DFT results

cadmium zirconate [R-3c] by HSE → volume of the unit cell (hexagonal axes, Z = 6) 388.5 Å³
MgAl2 [Cmmm] by PBE+D3(BJ) (remark: doubtful: the cell isn't fully relaxed) → volume of the unit cell (12 atoms) 212.8 Å³
Rb2Ti2O5 [C2/m] by r²SCAN → volume of the unit cell 298.8 Å³, number of formula units Z 2
Li4Co3OF11 [P1] by r2SCAN+U → volume of the unit cell 193.6 Å³, number of formula units Z 1
Ir2Pd2CoNi3Si4 [Amm2] by SevenNet-0 (machine-learned potential) → volume of the unit cell 302.3 Å³, number of formula units Z 2, volume per atom 12.59 Å³
AgAu4 [C2/m] by r²SCAN → volume of the unit cell (Z = 2) 174.8 Å³, volume per atom 17.48 Å³
Cs2NaTlF6 [Fm-3m] by r²SCAN → volume of the unit cell (Z = 4) 726.4 Å³, volume per atom 18.16 Å³
ThZrBi [I4/mmm] by r2SCAN+rVV10 → volume of the unit cell (12 atoms) 336.1 Å³
InGa2BP4 [R3m] by MACE-MPA-0 (machine-learned potential) → volume of the unit cell (hexagonal axes, 24 atoms) 476.3 Å³
trigonal barium disilicide by PET-MAD-S 1.6 (machine-learned potential) → volume of the unit cell 76.09 Å³, number of atoms in the cell 3
Rb2Na2HgAs2 [R-3m] by GGA-PBEsol → volume of the unit cell (hexagonal axes) 735.6 Å³, number of atoms in the cell 21
CoAs2 [P21/c] by GGA-PBEsol → volume of the unit cell 180.4 Å³, number of atoms in the cell 12, volume per atom 15.03 Å³